DFT results

Crystal	Space group	Theory	Result	experiment
TlAu(CN)4	C2/m	DFT-r2SCAN	electronic dielectric constant 2.78; frequency of the lowest-lying optic mode at the zone centre 27 1/cm; highest Γ-point phonon frequency including LO–TO splitting 2255 1/cm	-
Ho2Ge2O7 pyrogermanate	-	DFT-r2SCAN	electronic dielectric constant 3.50; frequency of the lowest-lying optic mode at the zone centre 57 1/cm; highest Γ-point phonon frequency including LO–TO splitting 902 1/cm; average frequency of the IR-active modes 202 1/cm	-
Hg2WO4	C2/c	DFT-r2SCAN	electronic dielectric constant 5.85	-
hafnium carbodiimide	#60	DFT-r2SCAN	electronic dielectric constant 4.11; frequency of the lowest-lying optic mode at the zone centre 60 1/cm; highest Γ-point phonon frequency including LO–TO splitting 2312 1/cm	-
LiLa2SbO6	C2/m	DFT-r2SCAN	electronic dielectric constant 4.22; frequency of the lowest-lying optic mode at the zone centre 87 1/cm; highest Γ-point phonon frequency including LO–TO splitting 694 1/cm; average frequency of the IR-active modes 151 1/cm	-
Sc2WO6 (scandium tungsten oxide)	#162	DFT-r2SCAN	electronic dielectric constant 5.67; frequency of the lowest-lying optic mode at the zone centre 85 1/cm; highest Γ-point phonon frequency including LO–TO splitting 846 1/cm	-
NaTlCl3 (sodium thallium chloride)	#146	DFT-r2SCAN	electronic dielectric constant 3.28	-
GaGeSiAs	#160	DFT-r2SCAN	electronic dielectric constant 12.60; frequency of the lowest-lying optic mode at the zone centre 57 1/cm; highest Γ-point phonon frequency including LO–TO splitting 408 1/cm; dielectric factor 1/ε∞ − 1/ε0 in the Fröhlich coupling 0.0055	-
KNaV2O6 (potassium sodium vanadium oxide)	#15	DFT-r2SCAN	electronic dielectric constant 3.09; minimum optical vibrational frequency 47 1/cm; highest Γ-point phonon frequency including LO–TO splitting 1018 1/cm; dielectric factor 1/ε∞ − 1/ε0 in the Fröhlich coupling 0.174	-
Nb2Mo2O11	C2/m	DFT-r2SCAN	electronic dielectric constant 4.84	-
cinnabar-type mercury selenide	#154	DFT-r2SCAN	electronic dielectric constant 9.49	HgSe (F-43m): electronic permittivity = 12.2
NaCuZnTe2	I-4m2	DFT-r2SCAN	electronic dielectric constant 7.50	-